First-principles data

At the r2SCAN level, Ti2CuCd (space group P4mm) shows a unit-cell volume (Z = 1) of 65.76 Å³. At the optPBE-vdW level, Mo2PtCo (space group Pmm2) shows a conventional cell volume of 57.66 Å³ and a number of atoms in the cell of 4.